Calculated properties

HSE predicts that Ba2Pb4HfO8 (space group I4/mmm) (at 3 GPa) has a change in cell volume of -3.069 %.